Ca2 Ir1 O3 in Immm was studied in r2SCAN (remark: the magnetic order is undecided), where its total magnetic moment equals 0.55 μB per formula unit.
Cl1 Cr1 O1 in Pmmn was studied in HSEsol, where its total magnetic moment per formula unit equals 3.0 Bohr magnetons.
Co16 La2 Ti1 in R3m was studied in PBE, where its total magnetic moment equals 20.58 μB per formula unit.
Fe1 Mn1 Ni3 Pd3 in C2/m was studied in LDA (remark: another spin order may be lower), where its magnetic moment per formula unit equals 9.42 μB.